At the r2SCAN+U level, TiV<sub>2</sub>O<sub>4</sub> (#227) shows a total spin moment per formula unit of 0.00 μB.